Calculations on GdGeSbO6 (space group P312) with PBEsol, harmonic yield a maximum phonon frequency (PBEsol) of 708 cm⁻¹, a largest imaginary phonon frequency from PBEsol (shown as negative, 0 if none) of 0 cm⁻¹, a PBEsol frequency of the lowest zone-center optical mode (imaginary given as negative) of 131 cm⁻¹ and a constant-volume heat capacity at 298 K (PBEsol, harmonic approximation) of 168.3 J/(mol K).
With PBEsol, harmonic, we obtain for Li4BaSb2 (space group R-3m) a maximum phonon frequency (PBEsol) of 392 cm⁻¹, a largest imaginary phonon frequency from PBEsol (shown as negative, 0 if none) of 0 cm⁻¹, a lowest q = 0 optical phonon frequency ω calculated with PBEsol (imaginary frequencies given as negative) of 61 cm⁻¹, a constant-volume heat capacity at 298 K (PBEsol, harmonic approximation) of 158.2 J/(mol K), an average Ba vibrational frequency (PBEsol) of 76 cm⁻¹ and a Ba RMS thermal displacement per Cartesian direction at 298 K from PBEsol of 0.112 Å.
With PBEsol, harmonic, we obtain for rock-salt SnAs a maximum phonon frequency (PBEsol) of 163 cm⁻¹, a largest imaginary phonon frequency from PBEsol (shown as negative, 0 if none) of 0 cm⁻¹, a PBEsol frequency of the lowest zone-center optical mode (imaginary given as negative) of 97 cm⁻¹, a constant-volume heat capacity at 298 K (PBEsol, harmonic approximation) of 48.6 J/(mol K), an average Sn vibrational frequency (PBEsol) of 95 cm⁻¹ and a Sn RMS thermal displacement per Cartesian direction at 298 K from PBEsol of 0.101 Å.